DFT results

- tetragonal MgCdGe$_2$As$_4$ (I$\bar{4}$): r2SCAN+rVV10 bulk modulus B 63 GPa
- tetragonal Ba$_4$SrAu$_2$S$_8$ (I4/mmm): MACE-MPA-0 (machine-learned potential) bulk modulus B 40 GPa
- tetragonal Pt$_2$SbS$_4$ (I4$_1$/a): r2SCAN bulk modulus B 91 GPa
- tetragonal VNi$_5$As (P4/mmm): LDA bulk modulus B 216 GPa